HSE06 predicts that the (001) facet of K2HgO2 (potassium mercury oxide) (No. 139) (top layer K, then O, from the bulk band edges) has a surface electron affinity of 0.57 eV.
r²SCAN gives orthorhombic calcium dihydride(001) surface (top layer H, then Ca, from the bulk band edges) a surface electron affinity of 1.34 eV.
r2SCAN+rVV10 predicts that tellurium(02-21) surface (No. 148) (top layer Te, then Te and Te, from the bulk band edges) has a surface electron affinity of 4.13 eV. Measurements on Te (P3121) find a surface electron affinity of 4.6 eV.
vdW-DF-C09 predicts that a freestanding sheet of Se6Sn2Te (No. 12) (2L) has a surface electron affinity of 5.31 eV.
r²SCAN predicts that Cu4P3Se4(101) surface (No. 2) (top layer CuSe, then P, from the bulk band edges) has a surface electron affinity of 4.18 eV.
r2SCAN+rVV10 predicts that the (100) facet of BaSnS2 (barium tin sulfide) (No. 14) (top layer S, then Sn and S, from the bulk band edges) has a surface electron affinity of 4.14 eV.
HSE06 gives the (100) surface of SmBO3 (P-1) (ending in 2 O over Sm, from the bulk band edges) (remark: 4f levels left out) a surface electron affinity of -0.23 eV.
HSE06 gives low-temperature Ge3Ru2(100) surface (top layer Ge, then Ge and Ru, from the bulk band edges) a surface electron affinity of 3.85 eV.
r2SCAN+rVV10 predicts that C3H12Li2N6O7S(11-1) surface (No. 15) (top layer H3O, then Li, from the bulk band edges) has a surface electron affinity of 0.58 eV.
BEEF-vdW predicts that a (010)-cut slab of ordered Hg0.75Zn0.25S (ca. 8 Å thick, in the ordered crystal's own setting, outermost S sites occupied by Te) has an electron affinity of 4.26 eV.
HSE06 predicts that the (101) surface of scheelite-type KTcO4 (I41/a) (ending in O over O, Tc and O, from the bulk band edges) has a surface electron affinity of 5.02 eV.
HSE06 gives AsF4KO(001) surface (No. 14) (top layer 2 F, then KF, from the bulk band edges) a surface electron affinity of 2.22 eV.
HSE06 gives the (100) facet of SrCaCrF7 (strontium calcium chromium fluoride) (No. 62) (top layer F, then CaF4, from the bulk band edges) a surface electron affinity of 2.11 eV.
HSE06 predicts that AgAlSTe(11-1) surface (No. 9) (top layer S, then Al, from the bulk band edges) has a surface electron affinity of 3.65 eV.
r2SCAN+SOC gives the (11-20) facet of MgHfAs2 (magnesium hafnium arsenide) (No. 160) (5.7 Å thick layer) a surface electron affinity of 4.50 eV.
PBEsol gives double perovskite La2O6PtZn(010) surface (11.4 Å thick layer) a surface electron affinity of 4.70 eV.